Computed values

According to DFT-PBEsol, galena (PbS) (space group Fm-3m) (at 2 GPa) has an a of 5.842 Å, a density ρ of 7.971 g cm⁻³, a nearest-neighbor distance averaged over all atoms of 2.921 Å, a min. S–1NN distance of 2.921 Å, a longest S bond length in the first coordination shell of 2.921 Å and a relative volume change of -3.061 %. Experiment gives PbS (Fm-3m) at ambient pressure a density of 7.61 g/cm³ (298 K). Experiment gives PbS (rock salt, Fm-3m) at ambient pressure a = 5.93 Å (298 K).

According to DFT-PBE, a Ge_Pd center in AuPdSn2 (space group P-3m1) (1 in 9) has an a of 4.269 Å, a c-axis lattice parameter of 5.672 Å, an average bond length at the dopant site (8 nearest neighbors) of 2.866 Å and a relative change in volume per atom of 1.375 %.

According to DFT-PBE, TiTaNbCo9 (space group P4mm) (-2% biaxial strain in the (001) plane) has an a of 3.542 Å, a c-axis lattice parameter of 11.04 Å, a density ρ of 10.22 g cm⁻³, a nearest-neighbor distance averaged over all atoms of 2.505 Å, a min. Co–1NN distance of 2.505 Å and a longest Co bond length in the first coordination shell of 2.578 Å.

According to DFT-PBE, O substituting for N in Ca2InN (space group P21/m) (1 in 8) has an a of 3.498 Å, a cell parameter along the b axis of 5.013 Å, a c-axis lattice parameter of 10.24 Å, an average bond length at the dopant site (6 nearest neighbors) of 2.459 Å and a relative change in volume per atom of -1.199 %.